Calculated properties

- ZnPtO3 (R3c): TASK hole effective mass (harmonic mean over directions) 1.911 m_0